| compound | space group | functional | width of the hyperbolic frequency range [eV] | average interband contribution to Im(ε) in the 800–2500 nm range |
|---|---|---|---|---|
| Co₂CaP₂ | #164 | r2SCAN | 0.00 | 17 |
| TiZr₆Sb₂ | #189 | r2SCAN | 0.00 | 46 |